First-principles data

C14H9O10S2Yb (P-1) | r2SCAN+rVV10 shifted to the HSE06 gap | absorption threshold for vertical transitions at α = 1 μm⁻¹ 3.88 eV | theoretical optical absorption onset relative to E_g 0.57 eV | absorption threshold for vertical transitions at α = 10 μm⁻¹ 5.13 eV | direct contribution to the absorption coefficient at 589 nm 0.00 per μm | η_max of an ideal 0.5 μm thick solar cell (direct transitions only) 0.4 %
C13H9Cl2N5OS2 (P-1) | r2SCAN+rVV10 | 2p orbital population per C atom (occupied states) 2.6 | mean energy of the filled carbon 2p states measured from the valence band edge -5.15 eV | 1s orbital population per H atom (occupied states) 0.7 | mean energy of the filled hydrogen 1s states measured from the valence band edge -5.85 eV | 2p orbital population per O atom (occupied states) 4.5 | mean energy of the filled oxygen 2p states measured from the valence band edge -3.27 eV